Simulation summary

PET-OMat-S (machine-learned potential) run on tetragonal Y-Au-Pd compound Y₂AuPd₃ (space group P4mm) finished: volume of the conventional unit cell = 119.3 Å³, number of formula units Z = 1, volume per atom = 19.88 Å³
r²SCAN+rVV10 run on RuRhSb2 (space group P21) finished: unit-cell volume = 142.1 Å³, number of atoms in the cell = 8